DFT results

r2SCAN run on pyrite-type iron dioxide [Pa-3] finished: volume of the conventional unit cell = 96.96 Å³, number of formula units Z = 4, volume per atom = 8.080 Å³
PBEsol run on Mg2Cd2S3Se [Cmm2] finished: unit cell volume = 391.2 Å³, number of formula units Z = 2
RPBE run on KTP-type RTA finished: unit-cell volume = 1036 Å³, number of formula units Z = 8
PBEsol run on Cu2 Ni5 [C2/m] finished: unit-cell volume (14 atoms) = 148.5 Å³, volume per atom = 10.61 Å³
r2SCAN run on AlNb2N3 [P63/mmc] finished: conventional cell volume = 119.2 Å³, number of formula units Z = 2, volume per atom = 9.930 Å³
r²SCAN+D4 run on cubic Laves phase TaCo2 finished: unit cell volume (24 atoms) = 306.2 Å³
r²SCAN+rVV10 run on RbNaZn2P2 [P-3m1] finished: unit cell volume (6 atoms) = 134.7 Å³
r2SCAN run on S4 Th1 Yb2 [I-42d] finished: volume of the unit cell = 602.6 Å³, number of formula units Z = 4, volume per atom = 21.52 Å³
PBE+D3(BJ) run on Al2 Se1 Te2 [R-3m] finished: volume of the conventional unit cell (hexagonal axes) = 369.5 Å³, number of atoms in the cell = 15
LDA run on InGa3Se3S [P3m1] finished: volume of the unit cell = 191.0 Å³, number of formula units Z = 1
r2SCAN run on Al1 As4 Ca3 La1 [P-6m2] finished: conventional cell volume = 482.9 Å³, number of formula units Z = 2, volume per atom = 26.83 Å³
PBE run on Ge1 Pd3 Pt1 Si3 Zr4 [Pm] finished: volume of the unit cell (12 atoms) = 201.5 Å³
r2SCAN run on Al6 Pd1 Rh5 [Immm] finished: volume of the conventional unit cell = 321.1 Å³, number of atoms in the cell = 24
PBE run on B2 nickel monoaluminide [Pm-3m] finished: volume of the unit cell = 24.21 Å³, number of formula units Z = 1
PBE run on K2 Nb1 O6 Ta1 [Fm-3m] finished: cell volume V (40 atoms) = 522.5 Å³, volume per atom = 13.06 Å³
PBEsol run on Cd3 Pb2 S8 Sn3 [Pmm2] finished: conventional cell volume = 362.5 Å³, number of atoms in the cell = 16
r²SCAN0 run on CrN2 [P63/mmc] finished: cell volume (6 atoms) = 45.07 Å³, volume per atom = 7.511 Å³
PBE run on O6 Sn1 Sr2 Ti1 [P4/mmm] finished: volume of the unit cell (10 atoms) = 132.1 Å³, volume per atom = 13.21 Å³
r2SCAN run on KBe2H5 [P321] finished: volume of the conventional unit cell (Z = 1) = 90.16 Å³, volume per atom = 11.27 Å³
r²SCAN+SOC run on Lu2Au2In [P4/mbm] finished: unit cell volume = 219.8 Å³, number of formula units Z = 2
r2SCAN run on Fe8 Ir1 [I4/mmm] (remark: doubtful: it relaxed to a cell whose proportions differ from the given one's by over 8%) finished: volume of the conventional unit cell = 224.2 Å³, number of atoms in the cell = 18
r²SCAN+rVV10 run on Ag2 Cu1 S4 Sb1 [I-42m] finished: unit cell volume = 352.2 Å³, number of formula units Z = 2, volume per atom = 22.01 Å³
r2SCAN run on N1 Ti3 [R-3c] finished: unit cell volume (hexagonal axes, Z = 6) = 330.2 Å³
HSE06 run on LaYGaIn [F-43m] finished: volume of the unit cell = 430.3 Å³, number of atoms in the cell = 16